{"compound": "NaCl-type tin monophosphide", "method": "DFT (r2SCAN)", "conventional cell volume [Å³]": 171.4, "number of atoms in the cell": 8}
{"compound": "KBaScSiO5", "space_group": "P63/mmc", "method": "DFT (r2SCAN)", "conventional cell volume [Å³]": 541.8, "number of formula units Z": 4, "volume per atom [Å³]": 15.05}
{"compound": "Nb3Ta3Ti2", "space_group": "Immm, orthorhombic", "method": "SG4", "conventional cell volume [Å³]": 278.0, "number of formula units Z": 2}
{"compound": "MgHg3S2Te2", "space_group": "R3m", "method": "PET-OMAD-S (machine-learned potential)", "conventional cell volume (hexagonal axes, 24 atoms) [Å³]": 706.0}
{"compound": "WMo2Si6", "space_group": "C222", "method": "DFT (PBE)", "conventional cell volume (Z = 2) [Å³]": 244.2}
{"compound": "Hf2MoIn", "space_group": "Fm-3m", "method": "DFT (r2SCAN)", "conventional cell volume [Å³]": 315.2, "number of formula units Z": 4}
{"compound": "iron dioxide", "space_group": "Fd-3m, cubic", "method": "DFT (PBE)", "conventional cell volume (48 atoms) [Å³]": 513.9}
{"compound": "C40 tantalum disilicide", "method": "DFT (PBEsol)", "conventional cell volume [Å³]": 129.3, "number of formula units Z": 3}
{"compound": "PoSe4Te", "space_group": "C2, monoclinic", "method": "rVV10", "conventional cell volume [Å³]": 708.5, "number of formula units Z": 4}
{"compound": "YThB5", "space_group": "Pnma", "method": "DFT (r2SCAN)", "conventional cell volume (56 atoms) [Å³]": 726.3}
{"compound": "Mo3Se8Zr", "space_group": "R-3m, rhombohedral", "method": "r2SCAN+rVV10", "conventional cell volume (hexagonal axes) [Å³]": 783.7, "number of formula units Z": 3, "volume per atom [Å³]": 21.77}
{"compound": "Cl6HfSn", "space_group": "P-31c, trigonal", "method": "r2SCAN+rVV10", "conventional cell volume (Z = 2) [Å³]": 466.4}
{"compound": "Mg2Rh5AlSi2", "space_group": "P4/mbm", "method": "DFT (r2SCAN)", "conventional cell volume (20 atoms) [Å³]": 290.2}
{"compound": "thiospinel nickel cobalt sulfide", "method": "DFT (r2SCAN)", "conventional cell volume (56 atoms) [Å³]": 804.2}
{"compound": "K2MnPt2", "space_group": "Ibam, orthorhombic", "method": "DFT (r2SCAN)", "conventional cell volume [Å³]": 590.2, "number of atoms in the cell": 20}
{"compound": "Rb2LiHgF6", "space_group": "Fm-3m", "method": "DFT (r2SCAN)", "conventional cell volume (40 atoms) [Å³]": 605.5}